compound  symmetry  functional  remark  result
CsLaP4O12  P21  r2SCAN0  -  volume of the unit cell 588.2 Å³; number of formula units Z 2; volume per atom 16.34 Å³
CsKH6SnO6  R3  MACE-MPA-0 (machine-learned potential)  -  conventional cell volume (hexagonal axes, Z = 3) 565.4 Å³; volume per atom 12.56 Å³
B2 TiZn  -  LDA  -  unit cell volume (2 atoms) 28.68 Å³
zircon-type HfSiO4  -  HSE06  -  volume of the unit cell (24 atoms) 255.9 Å³
TaV2Rh3Ni6  C2/m  r2SCAN+rVV10  -  unit cell volume 289.4 Å³; number of atoms in the cell 24
CaAcPH2  Cmcm  r2SCAN  -  volume of the unit cell (20 atoms) 378.4 Å³
orthorhombic Sb2O3  Pccn  MACE-MPA-0 (machine-learned potential)  -  unit cell volume (Z = 4) 376.8 Å³
Zr2Bi  I4/mmm  PET-MAD-S 1.6 (machine-learned potential)  -  cell volume 288.5 Å³; number of atoms in the cell 12
Ba4Mn3O10  Cmce  r2SCAN+U  -  cell volume V (Z = 4) 955.4 Å³; volume per atom 14.05 Å³
Mn2S6O21  R3  r2SCAN  -  volume of the conventional unit cell (hexagonal axes, 87 atoms) 1337 Å³
Sr4V3O9  Immm  PBE  -  volume of the unit cell (32 atoms) 420.5 Å³; volume per atom 13.14 Å³
SeTe  C2/m  r2SCAN+D4  -  cell volume V 243.0 Å³; number of formula units Z 4; volume per atom 30.38 Å³
GeSi3  P3m1  LDA  -  cell volume 81.22 Å³; number of formula units Z 1
MoWIrNi  Fmmm  r2SCAN  -  cell volume (32 atoms) 447.7 Å³
CuAu5  Cmmm  HSE06  -  unit cell volume 200.7 Å³; number of formula units Z 2
ZnZr2N2Cl4  R-3m  r2SCAN+rVV10  -  volume of the conventional unit cell (hexagonal axes) 501.9 Å³; number of atoms in the cell 27
NiBi2  C2/m  HSE06  -  cell volume V 282.1 Å³; number of atoms in the cell 12
Ba2AlAgO4  P4/mmm  SevenNet-0 (machine-learned potential)  -  unit-cell volume 130.9 Å³; number of atoms in the cell 8
Pb4Sn4S4TeSe3  Cm  PET-OMat-S (machine-learned potential)  doubtful: the cells may differ in a second way, such as a distortion that only some of them made, so their differences needn't come from the stated change  unit cell volume 904.0 Å³; number of formula units Z 2
wurtzite BP  -  rev-vdW-DF2  -  unit cell volume (Z = 2) 46.89 Å³; volume per atom 11.72 Å³
CuAlCl2Br2  Cm  PET-MAD-S 1.6+D3(BJ) (machine-learned potential)  -  volume of the conventional unit cell (Z = 2) 274.6 Å³
VWSiC3  Cm  PBEsol  -  conventional cell volume (Z = 2) 136.5 Å³
SrHf2CoP4  C2/m  r2SCAN  -  unit-cell volume (Z = 8) 1247 Å³; volume per atom 19.49 Å³
Ba2IrGa2  R-3m  r2SCAN+rVV10  -  volume of the conventional unit cell (hexagonal axes, 15 atoms) 464.8 Å³
Pd4Cu  I4/mmm  r2SCAN+D3(BJ)  -  unit cell volume 140.0 Å³; number of formula units Z 2
UV2O8  Pmmn  r2SCAN  -  volume of the conventional unit cell (44 atoms) 566.7 Å³; volume per atom 12.88 Å³
Ir3Pt  R-3m  r2SCAN  -  unit-cell volume (hexagonal axes, Z = 3) 173.6 Å³
Sc6PdSe2  Pnma  r2SCAN  -  unit cell volume 752.0 Å³; number of formula units Z 4
Ca4HfTi3Si4O20  P-1  PBE0  -  volume of the unit cell 377.3 Å³; number of atoms in the cell 32
Be2Ge2P3Bi  C2  PBEsol  -  unit-cell volume (16 atoms) 310.4 Å³; volume per atom 19.40 Å³
Li2EuS2  P-3m1  r2SCAN  -  volume of the conventional unit cell (5 atoms) 98.60 Å³
Cu2NiWO5  P-1  r2SCAN+U  -  volume of the unit cell 246.2 Å³; number of formula units Z 2; volume per atom 13.68 Å³